DFT results

| Formula | Space group | Theory | net magnetization [μ_B/atom] |
|---|---|---|---|
| SrCuO2 | Cmcm | r2SCAN+U | 0.00 |
| Tl₃Pb₂PuTe₆ | C2/m | r2SCAN+rVV10 | 0.00 |
| La₂SbS₅ | Pbam | HSE06 | 0.00 |
| La2Te | Cmcm | r2SCAN+rVV10 | 0.00 |
| MgMoCo | P63/mmc | r2SCAN | 0.00 |
| Ni₅Cu₂Zn₆ | I-43m | r2SCAN | 0.00 |
| Hf₆HgZn₂C₄Bi | P2₁/m | r2SCAN | 0.00 |
| Ti₂NbZnC | P4/mmm | r2SCAN | 0.00 |